Within r²SCAN+rVV10, BaCa2Ti2O7 (I4/mmm) is found to have a unit cell volume of 300.2 Å³ and a number of formula units Z of 2.

Cu2CdSnTe4 (Fmm2, #42) was studied in PBEsol, where its conventional cell volume (Z = 4) equals 944.7 Å³.

NaCl-type thallium iodide was studied in r²SCAN+rVV10, where its unit cell volume (8 atoms) equals 338.0 Å³ and its volume per atom equals 42.25 Å³.

InZnAs2 (P2/m, #10) was studied in PET-OMat-S (machine-learned potential), where its unit cell volume (4 atoms) equals 89.38 Å³.

Within PBEsol, TaAu5 (P4/mmm) is found to have a unit cell volume (6 atoms) of 102.0 Å³.

Within r²SCAN+rVV10, Zr4N5 (C2/m) is found to have a unit cell volume (18 atoms) of 236.3 Å³.

Pd3P4S2 (Pbca, #61) was studied in HSE06+D3, where its unit cell volume equals 606.2 Å³ and its number of formula units Z equals 4.

Within r²SCAN+U, BaCr10O15 (Cmce, #64) is found to have a cell volume of 1106 Å³ and a number of atoms in the cell of 104.

Within SevenNet-0+D3(BJ) (machine-learned potential), SrZnGa2O5 (C2, #5) is found to have a cell volume (Z = 2) of 236.5 Å³ and a volume per atom of 13.14 Å³.

SrCuGaN (P4/nmm, #129) was studied in PET-MAD-S 1.6 (machine-learned potential), where its volume of the conventional unit cell equals 137.4 Å³, its number of formula units Z equals 2 and its volume per atom equals 17.18 Å³.

Within HSE06, WSiO4 (I41md, #109) is found to have a unit cell volume (24 atoms) of 224.3 Å³.

Within r²SCAN+rVV10, cadmium sulfate (Cmcm, #63) is found to have a unit cell volume of 308.4 Å³, a number of formula units Z of 4 and a volume per atom of 12.85 Å³.

Within r²SCAN+U, K4ScCr2F12 (Fdd2, #43) is found to have a unit cell volume of 2277 Å³ and a number of atoms in the cell of 152.

Within r2SCAN, TiCoAs (Pnma, #62) is found to have a unit cell volume (12 atoms) of 159.4 Å³ and a volume per atom of 13.28 Å³.

Cu6Cr2O8BrCl (P4mm) was studied in PBE, where its conventional cell volume equals 233.1 Å³ and its number of formula units Z equals 1.

Ba4Hf3O10 (I4/mmm, #139) was studied in r²SCAN+D3(BJ)-ATM+SOC, where its volume of the unit cell (Z = 2) equals 522.2 Å³ and its volume per atom equals 15.36 Å³.

Within r2SCAN, CaGeF6 (Imma) is found to have a unit-cell volume (Z = 4) of 666.2 Å³.

Within optB88-vdW, MgMoCl6 (R-3) is found to have a unit cell volume (hexagonal axes) of 542.4 Å³ and a number of atoms in the cell of 24.

Within r2SCAN, K4SSe (P4/mmm, #123) is found to have a conventional cell volume of 214.8 Å³ and a number of atoms in the cell of 6.

B2 PdAl (Pm-3m, #221) was studied in EAM (force field), where its unit cell volume (2 atoms) equals 32.17 Å³.

Within r2SCAN, Cr2Th3N6 (I4/mmm) is found to have a cell volume V of 289.3 Å³ and a number of atoms in the cell of 22.

SnSi7 (R3, #146) was studied in PBEsol, where its conventional cell volume (hexagonal axes) equals 460.5 Å³ and its number of formula units Z equals 3.

Within HSE06, Ru4Ir5 (I4/mmm, #139) is found to have a unit-cell volume (Z = 2) of 245.5 Å³.

Heusler VNi2Sn was studied in PBEsol, where its unit cell volume (Z = 4) equals 212.1 Å³.

Within PBEsol, MgZn2S3 (I-4m2, #119) is found to have a cell volume V of 243.4 Å³ and a number of atoms in the cell of 12.

Rb2GeClBr3 (Immm, #71) was studied in HSE06, where its cell volume (14 atoms) equals 502.4 Å³.

Within PBEsol, BaSr2LaO4 (Cm) is found to have a volume of the unit cell (16 atoms) of 280.6 Å³.

Within PET-OMAD-S (machine-learned potential), Pb2SSe (P3m1, #156) is found to have a unit cell volume of 133.2 Å³ and a number of formula units Z of 1.

Within r2SCAN, Sc7AlN8 (Cmmm, #65) is found to have a conventional cell volume of 352.8 Å³, a number of formula units Z of 2 and a volume per atom of 11.03 Å³.

Cd2HgSSe2 (Cmc21, #36) was studied in SevenNet-l3i5 (machine-learned potential), where its unit-cell volume (24 atoms) equals 695.1 Å³.

Within LDA, Y6ScGaN8 (C2/m, #12) is found to have a unit cell volume of 417.7 Å³ and a number of atoms in the cell of 32.

Within r2SCAN, Ta4V6SnSi (P-3m1, #164) is found to have a unit cell volume of 183.9 Å³ and a number of atoms in the cell of 12.